Co1 Fe5 Pt4 in Cmmm; DFT-PBEsol; cell volume V 257.8 Å³; number of atoms in the cell 20
Cu3Au-type Mn₃Ge; DFT-r2SCAN; unit-cell volume (Z = 1) 54.17 Å³; volume per atom 13.54 Å³
Bi1 Ga2 Mg1 Ni2 in P3̄m1; DFT-r2SCAN; unit cell volume (Z = 2) 218.5 Å³; volume per atom 18.21 Å³
Ta2MoGeSi5 in Cm; PET-OMat-S (machine-learned potential); volume of the unit cell (Z = 2) 263.4 Å³
ordered Mg₀.₇₅Hg₀.₂₅S₀.₅Se₀.₅ in R3m; DFT-PBEsol; conventional cell volume (hexagonal axes, 24 atoms) 600.5 Å³
cubic gallium(III) antimonide; DFT-r2SCAN; volume of the unit cell 230.0 Å³; number of formula units Z 4
Rh1 Te3 Y4 in Cmmm; DFT-r2SCAN; unit cell volume 456.8 Å³; number of formula units Z 2
Mn1 Rb1 Sb1 in P4/nmm; r²SCAN+rVV10; conventional cell volume 186.2 Å³; number of formula units Z 2
Nb2 Ta1 W8 in C2/m; DFT-r2SCAN; conventional cell volume (22 atoms) 360.1 Å³
MgIrRhAl in F-43m; PET-OMat-S (machine-learned potential); volume of the unit cell 227.3 Å³; number of formula units Z 4; volume per atom 14.21 Å³
lithium aluminum disulfide (LiAlS₂) in I4̄2d; DFT-r2SCAN; unit cell volume 316.8 Å³; number of atoms in the cell 16
hcp platinum; DFT-r2SCAN; volume of the conventional unit cell 30.91 Å³; number of atoms in the cell 2; volume per atom 15.46 Å³